Calculated properties

Bi$_2$MgS$_4$ (C2/m, monoclinic); r2SCAN+rVV10; magnetic moment: 0.00 μB per formula unit